DFT results

When EuNiGe₃ [I4mm, #107] is calculated with hybrid DFT (HSE06), the wavenumber of the lowest-lying optical phonon at the Brillouin zone centre (negative if imaginary) is 98.35 1/cm. When ZrTiGe [I4/mmm, #139] is calculated with HSE12s, the wavenumber of the lowest-lying optical phonon at the Brillouin zone centre (negative if imaginary) is 119.9 1/cm. We ran DFT (PBEsol) on Fe₉Ge [C2/m, #12] (10 GPa) and found that its wavenumber of the lowest-lying optical phonon at the Brillouin zone centre (negative if imaginary) is 149.9 1/cm. We ran PET-MAD-S 1.6 (machine-learned potential) on TiPdCu [I4mm, #107] and found that its wavenumber of the lowest-lying optical phonon at the Brillouin zone centre (negative if imaginary) is 162.4 1/cm. We ran DFT (PBEsol) on barium diselenide [I4/mcm, #140] and found that its wavenumber of the lowest-lying optical phonon at the Brillouin zone centre (negative if imaginary) is -50.83 1/cm. We ran DFT (PBEsol) on Ni₂GeSi [P4/nmm, #129] and found that its wavenumber of the lowest-lying optical phonon at the Brillouin zone centre (negative if imaginary) is 99.32 1/cm. We ran DFT (PBEsol) on Ag₃AuSe₂ [R32, #155] (ε_[112̄0] = +2%, uniaxial) and found that its wavenumber of the lowest-lying optical phonon at the Brillouin zone centre (negative if imaginary) is 54.45 1/cm. When Co₄AlIn₂Ge [Pmmm, #47] is calculated with CHGNet 0.3.0 (machine-learned potential), the wavenumber of the lowest-lying optical phonon at the Brillouin zone centre (negative if imaginary) is -76.34 1/cm. We ran DFT (PBEsol) on CuAu2 [C2/m] (on the lattice of PdAu2) and found that its wavenumber of the lowest-lying optical phonon at the Brillouin zone centre (negative if imaginary) is 44.45 1/cm. When Cu₇Si [Fm3̄m, #225] is calculated with GFN1-xTB (tight binding), the wavenumber of the lowest-lying optical phonon at the Brillouin zone centre (negative if imaginary) is 42.64 1/cm. We ran DFT (PBEsol) on Al₄PNSb₂ [P4̄m2, #115] and found that its wavenumber of the lowest-lying optical phonon at the Brillouin zone centre (negative if imaginary) is 48.35 1/cm. When Ba₂SrInN [P4/mmm, #123] is calculated with DFT (PBEsol), the wavenumber of the lowest-lying optical phonon at the Brillouin zone centre (negative if imaginary) is -118.7 1/cm.